Simulation summary

According to r²SCAN+rVV10, RbScIn2Br6 [R-3] has an electric field gradient (EFG) V_zz at rubidium nuclei of 3.95 ×10²¹ V/m², a quadrupole asymmetry parameter for rubidium of 0.00, a size of the Rb NMR quadrupolar coupling C_Q of 12.7 MHz, a frequency of the uppermost Rb NQR line of 6.37 MHz, an electric field gradient (EFG) V_zz at scandium nuclei of -0.116 ×10²¹ V/m² and a quadrupole asymmetry parameter for scandium of 0.00.